{"formula": "Rh2GeAs", "sg": "Pmc2_1", "xc": "r²SCAN", "Rh 4d PDOS per atom integrated over occupied states": 8.3, "band center ε_4d − EF of occupied Rh states [eV]": -3.06, "Ge 4s PDOS per atom integrated over occupied states": 1.4, "band center ε_4s − EF of occupied Ge states [eV]": -9.27, "Ge 4p PDOS per atom integrated over occupied states": 2.6, "band center ε_4p − EF of occupied Ge states [eV]": -4.03}